First-principles data

* Na2 O6 Pu1 Tl1 in P21/c, No. 14: r2SCAN mh* (8° from c*) 2.1 mₑ, hole effective mass along the b axis 3.0 mₑ, hole eff. mass (8° from a) 3.1 mₑ